DFT results

Within r2SCAN+rVV10, monoclinic UPbK<sub>2</sub>Se<sub>4</sub> in P2/m is found to have an electron effective mass along the b axis of 2.7 mₑ and a c-axis electron effective mass of 6.2 mₑ.

Within r2SCAN, hexagonal Co<sub>3</sub>HfSi<sub>2</sub> in P6/mmm is found to have an ε<sub>2</sub> at 3 eV excluding the intraband (Drude) term of 12 and an ε<sub>2</sub> at 5 eV excluding the intraband (Drude) term of 8.8.